DFT results

WNiO₄ in P1̄, #2
functional: AM05
remark: not the ground state
net moment m per formula unit: 1.99 μB

AuEuAs in P6₃/mmc, #194
functional: r2SCAN
net moment m per formula unit: 6.99 μB

LiSm4Ni in F-43m
functional: r2SCAN
remark: 4f moments left out
net moment m per formula unit: 0.00 μB

V₂Tl₄O₇ in P3̄m1, #164
functional: HSE06
net moment m per formula unit: 0.00 μB

In₄Cu₄AgCo₃ in P3m1, #156
functional: PBEsol
remark: another spin order may be lower
net moment m per formula unit: 2.01 μB

CrYS₃ in Pnma, #62
functional: r2SCAN
remark: the magnetic order is undecided
net moment m per formula unit: 3.0 μB

SnGeO₃ in R3̄, #148
functional: r2SCAN+rVV10
net moment m per formula unit: 0.00 μB

Na2AuIn in Cmcm
functional: r2SCAN
net moment m per formula unit: 0.00 μB